Calculated properties

crystal & space group & case & theory & result \\
\hline
ZrSn2S3Se3 & P3m1 & +0.75% uniaxial strain along [11-20] & PET-MAD-S 1.6+D3(BJ) (machine-learned potential) & softest optical mode frequency at q = 0 (negative if unstable) 21.98 cm⁻¹ \\
KSc$_{2}$F$_{7}$ & No. 65 & - & DFT-r2SCAN & formation enthalpy -4.06 eV atom⁻¹ \\
Sr$_{7}$Au$_{3}$ & No. 186 & - & DFT-r2SCAN & reflectance at 450 nm 64 %; reflectance at 550 nm 70 %; reflectance at 633 nm 67 %; reflectance at 650 nm 67 % \\
WRu2Co & P4/mmm & - & PET-OMat-S (machine-learned potential) & softest optical mode frequency at q = 0 (negative if unstable) 111.8 cm⁻¹ \\
Ag$_{2}$Nb$_{4}$O$_{11}$ & No. 9 & - & DFT-r2SCAN & energy separation between the two highest valence bands 0.00 eV \\
Ti$_{7}$VC$_{4}$ & No. 160 & - & DFT-PBEsol & softest optical mode frequency at q = 0 (negative if unstable) 205.9 cm⁻¹ \\
La$_{3}$Au$_{8}$Sn$_{3}$ & No. 12 & - & DFT-r2SCAN & Drude plasma frequency 3.26 eV; Fermi-surface rms average of v$_{F}$ 4.97 ×10⁵ m/s; electrical resistivity times electron MFP 24.5 ×10⁻¹⁶ Ω m²; ω$_{p}$,min 2.92 eV; largest principal value of ω$_{p}$ 3.58 eV; product of resistivity and electron mean free path along the most favourable axis 20.3 ×10⁻¹⁶ Ω m² \\
TaRuZn & Cmcm & - & DFT-r2SCAN & imaginary part of the interband dielectric function at 3 eV 21; imaginary part of the interband dielectric function at 5 eV 13 \\
Na2ScInO4 & P2/m & - & DFT-r2SCAN & computed E$_{g}$ 3.59 eV \\
Sc$_{3}$PdN & No. 140 & - & DFT (LDA) & computed E$_{g}$ 0.00 eV \\
Rh3CuAl2 & P3m1 & - & DFT-PBEsol & DOS within ~0.2 eV of E$_{F}$ 0.571 states/eV per atom; modulus of rigidity (Hill average) 90.33 GPa; polycrystalline Young's modulus (Hill) 234.7 GPa; stiffness matrix element C11 336.7 GPa; stiffness matrix element C12 117.7 GPa; stiffness matrix element C13 114.4 GPa \\
LiRhGe$_{4}$(114) & No. 140 & - & r²SCAN+rVV10 & specific surface energy 0.95 J/m^2 \\